First-principles data

DFT (PBEsol) gives TiFe2Co2Au (space group Imm2) (remark: doubtful) a unit cell volume of 148.1 Å³, a number of formula units Z of 2 and a volume per atom of 12.34 Å³.
PET-OMat-S (machine-learned potential) predicts that FePt (space group Pm-3m) (remark: not the ground state) has a conventional cell volume of 28.39 Å³, a number of atoms in the cell of 2 and a volume per atom of 14.20 Å³.
DFT (r2SCAN) predicts that YNi2In (space group Pmma) has a conventional cell volume (Z = 2) of 141.0 Å³.
rev-vdW-DF2 gives Al3B3N5As (space group P3m1) a cell volume V (Z = 1) of 117.1 Å³.
PET-OMat-S (machine-learned potential) predicts that CsRb4I5 (space group R-3m) has a conventional cell volume (hexagonal axes) of 1624 Å³ and a number of formula units Z of 3.
rev-vdW-DF2 gives Pb4CGe3 (space group P-4m2) a unit cell volume (8 atoms) of 237.2 Å³.
DFT (r2SCAN) gives Sr2PtZn6 (space group P-3m1) a volume of the conventional unit cell (Z = 1) of 176.0 Å³.
rev-vdW-DF2 predicts that TiZr2Se3Te3 (space group P3m1) has a cell volume V (Z = 1) of 233.8 Å³.
vdW-DF-C09 predicts that MgZnLa2Sn2 (space group Immm) has a unit cell volume of 320.6 Å³ and a number of formula units Z of 2.
PET-OMAD-S (machine-learned potential) predicts that PdS (space group P63/mmc) has a unit cell volume of 62.57 Å³ and a number of atoms in the cell of 4.
r2SCAN+rVV10 gives IrCuN4 (space group Cmmm) a unit cell volume of 120.8 Å³, a number of atoms in the cell of 12 and a volume per atom of 10.07 Å³.
DFT (PBEsol) gives InGa4AlN6 (space group P3m1) a volume of the conventional unit cell of 142.3 Å³ and a number of atoms in the cell of 12.
r2SCAN+D3(BJ) gives PtPdSe3S (space group Cm) a cell volume V (12 atoms) of 259.3 Å³.
HSEsol gives Hf4CrC2N3 (space group I4mm) (remark: not the ground state; doubtful) a unit-cell volume of 225.6 Å³ and a number of formula units Z of 2.
DFT (r2SCAN) gives ordered FeCo2Al0.5Ga0.5 (space group P4/nmm) a unit cell volume of 181.7 Å³ and a number of atoms in the cell of 16.
DFT (PBEsol) predicts that La2PdSn3 (space group Cm) has a cell volume of 308.5 Å³, a number of formula units Z of 2 and a volume per atom of 25.71 Å³.